DFT results

Sn5C (space group P3m1) by PBE -> unit cell volume (Z = 1) 180.6 Å³
ZrWZn (space group P-4m2) by PBE -> volume of the unit cell 214.0 Å³, number of atoms in the cell 12